TlNpBr$_4$ (thallium neptunium bromide) [No. 15] by r2SCAN+rVV10 -> Np-site μ$_{spin}$ magnitude (incl. SOC) 3.62 μ_B, total spin magnetization with SOC 3.88 μB per formula unit
CrWO$_4$ (chromium tungsten oxide) [No. 14] by r2SCAN+U -> Cr-site μ$_{spin}$ magnitude (incl. SOC) 2.50 μ_B, W-site μ$_{spin}$ magnitude (incl. SOC) 0.51 μ_B, total spin magnetization with SOC 3.97 μB per formula unit